compound	symmetry	case	functional	remark	result
La2Co5Ga4	Fmmm	-	r²SCAN + SOC	-	La orbital moment for magnetization along the c axis -0.001 Bohr magnetons
In2V2Te5	P63mc	-	r²SCAN+rVV10	-	largest local moment 2.02 Bohr magnetons; saturation magnetic polarisation J$_{s}$ 0.18 T; FM stabilisation energy against the most favourable competing order 4 meV per magnetic atom
AgCu$_{2}$TaSe$_{4}$	#111	N$_{\mathrm{Se}}$, at the chemical potential limit most favorable to the defect	r²SCAN+rVV10 with HSE06 band edges	further charges may be stable	formation energy (charge +1, Fermi level at VBM) 3.27 eV; formation energy (charge -1, Fermi level at VBM) 3.48 eV
Ti6MnTe2	P-62m	-	r²SCAN	-	3d-projected local density of states at the Fermi level per eV per titanium atom 0.84; 3d-projected local density of states at the Fermi level per eV per manganese atom 0.52; 5s-projected local density of states at the Fermi level per eV per tellurium atom 0.005; 5p-projected local density of states at the Fermi level per eV per tellurium atom 0.035